DFT-r2SCAN gives CrNiRh2 (space group I4/mmm) a permittivity at 633 nm (ε1) of -14 and a permittivity at 633 nm (ε2) of 25. r²SCAN+U gives Li2Ni23O24 (space group P2/m) a density of 6.53 g/cm³ and an energy above competing phases of 31 meV/atom. HSE06+D3 gives C4SeS5 (space group Pc) (external pressure of 2 GPa) a volume of 18.0 Å³/atom. DFT-r2SCAN gives Gd2Pd2Pb (space group P4/mbm) an elastic constant (C11) of 131 GPa, an elastic constant (C12) of 65.4 GPa, an elastic constant (C13) of 69.7 GPa, an elastic constant (C33) of 117 GPa, an elastic constant (C44) of 35.1 GPa and an elastic constant (C66) of 34.7 GPa.